Calculated properties

r2SCAN+rVV10 predicts that the 121Sb Mössbauer spectrum of BaMgBiSb in I4/mmm, No. 139 has an isomer shift at Sb nuclei (InSb standard) of 1.09 mm/s, a Sb quadrupole interaction eQV_zz of -0.79 mm/s, a Sb-site Vzz of 1.81 ×10²¹ V/m² and an EFG asymmetry parameter η at the Sb site of 0.00.